Calculated properties

formula, symmetry, case, theory, remark, result, experimental value
orthorhombic Ca2MgPd2, "Immm, No. 71", +2.4% isotropic strain within the (001) plane, r²SCAN+D3(BJ)-ATM, -, theoretical energy gap 0.00 eV, -
tetragonal Pd4S(100)/zinc-blende BeTe(110) interface, -, -, r²SCAN+rVV10, -, smallest cross-interface atomic separation 2.21 Å; interface dipole potential 0.38 eV, -
K3Ag2CdCl9, P-3m1, -, r²SCAN+rVV10, -, Re(ε) at 633 nm 0.03; imaginary part of the dielectric function at 633 nm 0.54, -
antifluorite Na2Te(110) deposited on hexagonal Mg3BN3(10-10), -, -, r²SCAN+rVV10 with HSE06 band edges, -, ΔEv (Na2Te relative to Mg3BN3) 0.0645 eV; ΔEc (Na2Te relative to Mg3BN3) 0.206 eV, -
Hf3CS3, P21/m, -, r2SCAN, -, EFG Vzz (C) -0.13 ×10²¹ V/m²; EFG asymmetry parameter η at the C site 0.55, -
C5H5NO3SZn, P21/c, -, r²SCAN+rVV10, -, hole effective mass along the a axis 2.6 mₑ; mh* along b 3.6 mₑ, -
orthorhombic La2(SeO3)3, "Pnma, No. 62", "F-for-O substitution, 4c site (0.16, 0.25, 0.07)", r²SCAN with HSE06 band edges, -, emission bandwidth at 300 K for electron capture by a center of charge 0 0.65 eV, -
hexagonal Ba(BF4)(PF6), "P-62m, No. 189", -, r2SCAN, -, E_above_hull 0.0 meV per atom; cohesive energy 4.87 eV/atom; calculated density 3.18 g/cm³, -
amorphous Si92B8 oxide, -, -, r²SCAN+rVV10, a learned potential made the glass; the cells have voids, Born effective charge averaged over B atoms 2.20 e; Born effective charge averaged over O atoms -1.60 e; Born effective charge averaged over Si atoms 3.22 e, -
LiFe4CrO8, C2/m, -, HSE06, -, largest sphere-integrated Fe moment magnitude 4.00 Bohr magnetons; largest sphere-integrated Cr moment magnitude 2.40 Bohr magnetons, -
orthorhombic Ti3O3N2, "Cmcm, No. 63", "Al-for-Ti substitution, 4c site (0, 0.2, 0.25)", r²SCAN with HSE06 band edges, further charges may be stable, acceptor level (0/-) above Ev 0.09 eV; acceptor level (0/-) below Ec 2.65 eV, -
tetragonal ordered Ga0.5Al0.5P, "P-4m2, No. 115", "Al on the Ga site, defect formation energy minimized over growth conditions", r²SCAN with HSE06 band edges, -, charge-state 0 formation energy (EF at the VB maximum) -0.02 eV, -
monoclinic Hf2Ta4Ga3C3, "C2/c, No. 15", -, r2SCAN, -, NN Ta–C separation 2.16 Å; NN Hf–C separation 2.27 Å; NN Ta–Ga separation 2.81 Å, -
orthorhombic Sr3AlP3, "Cmce, No. 64", "Li-for-Sr substitution, 8f site at (0, 0.17, 0.15)", r²SCAN+rVV10 with HSE06 band edges, further charges may be stable, no. of unpaired electrons for defect charge 0 1; no. of unpaired electrons for defect charge -1 0.00, -
cubic MgPd2Sb, "Fm-3m, No. 225", -, r²SCAN with the coupling to phonons, -, Sommerfeld constant γ from r2SCAN 5.08 mJ/(mol K²), -
TaNb6Ge, R-3m, -, r2SCAN, -, Ta 5d projected DOS at the Fermi level (states/eV per Ta atom) 0.74; Nb 4d projected DOS at the Fermi level (states/eV per Nb atom) 0.74; Ge 4s projected DOS at the Fermi level (states/eV per Ge atom) 0.048; Ge 4p projected DOS at the Fermi level (states/eV per Ge atom) 0.24, -
monoclinic Na2Y(CO3)2(OH), "C2/c, No. 15", -, r²SCAN+rVV10, -, B0 53 GPa, -
orthorhombic SrPtO3, "Imma, No. 74", "(100) in-plane biaxial strain of +2%, no out-of-plane cell relaxation", MACE-MPA-0 (machine-learned potential), -, E_strained − E_unstrained 10.61 meV per atom; mean in-plane normal stress in the tension-positive convention 6.214 GPa, -
tetragonal MgCrIr4Ga2, "P4/mmm, No. 123", -, r²SCAN with spin–orbit coupling, -, magnetocrystalline anisotropy (MCA) 3.3 meV per magnetic atom, -
LiPtGa2, Fm-3m, -, r2SCAN, -, unscreened free-carrier plasma energy ħω_p 7.31 eV; first (lowest) plasmon energy 13.92 eV; localised surface plasmon Q factor (−ε1/ε2) for 633 nm light 0.61; solar absorptivity of the opaque material 33 %; fraction of daylight transmitted by a 10-nm-thick film 42 %; average imaginary part of the interband relative permittivity (800–2500 nm) 17, -
tetragonal YPdGa6, "P4/mmm, No. 123", -, r2SCAN, -, shear modulus G 19.0 GPa; elastic modulus 53.3 GPa; ν 0.40; calculated density 6.96 g/cm³; bulk modulus B 88.4 GPa; universal anisotropy index A^U 0.20, -
monoclinic Ga3AsSeS2, "Cm, No. 8", -, HSE06, -, theoretical energy gap 0.59 eV, -
hexagonal CaAgAs, "P-62m, No. 189", CB electrons, HSE06 with spin–orbit coupling, -, peak thermoelectric power factor per relaxation time at 300 K 1.9 ×10¹⁰ W/(m K² s); peak thermoelectric power factor per relaxation time at 600 K 2.5 ×10¹⁰ W/(m K² s); peak thermoelectric power factor per relaxation time at 900 K 6.8 ×10¹⁰ W/(m K² s), -
wurtzite ZnS, -, -, GW (G0W0 from r²SCAN), -, theoretical minimum direct band gap 3.77 eV; quasiparticle renormalization factor Z at the VBM 0.78; Z_CBM 0.82; theoretical Eg (with SOC) 3.75 eV; theoretical minimum direct band gap with spin-orbit coupling 3.75 eV, "band gap 3.91 eV (2H, 2 K, gap at Gamma)"
Ba6As2PCl3, C2/m, -, r²SCAN+rVV10, -, number of electrons in occupied 3p states per P atom 5.0; VBM-referenced center of mass of the occupied P 3p partial DOS -0.43 eV; number of electrons in occupied 3p states per Cl atom 5.8; VBM-referenced center of mass of the occupied Cl 3p partial DOS -4.66 eV, -
monoclinic Zr2Mo2CN, "P2/m, No. 10", -, SevenNet-0 (machine-learned potential), -, formation energy from the elements -0.66 eV/atom, -
ScZrSeS, R3m, -, r2SCAN, -, theoretical energy gap 0.00 eV, -
monoclinic Rb2Ga2As2O, "C2/m, No. 12", -, HSE06, -, theoretical energy gap 1.71 eV, -
hexagonal MgHf4GaC2, "P-6m2, No. 187", -, r2SCAN, -, theoretical energy gap 0.00 eV, -
Si1−xGex (x = 0.25)/Si1−xGex (x = 0.0625) heterostructure on Si(110), -, -, HSE06 with spin–orbit coupling, -, ΔEc (Si0.9375Ge0.0625 relative to Si0.75Ge0.25) -0.0461 eV; ΔEv (Si0.75Ge0.25 relative to Si0.9375Ge0.0625) 0.207 eV; theoretical Eg(Si0.75Ge0.25) 0.907 eV; theoretical Eg(Si0.9375Ge0.0625) 1.07 eV, -
Pu(SO4)(TeO3), P21/c, -, r²SCAN+rVV10 shifted to the HSE06 gap, -, refractive index extrapolated to infinite wavelength 1.98; optical dielectric constant 3.93; refractive index at a wavelength of 589 nm 2.04; long-wavelength Δn 0.143; optical birefringence at 589 nm 0.169; Abbe coefficient 22, -
orthorhombic Ni2Ge(100)/monoclinic LuNbO4(010) interface, -, -, r²SCAN+rVV10, this method failed a lab check: work of separation, work of separation W_sep 0.870 J/m^2, -